Within r2SCAN, TcRbCsO₄ (space group P2₁/m) is found to have a largest on-site spin moment (sphere-integrated) of 0.41 μ_B.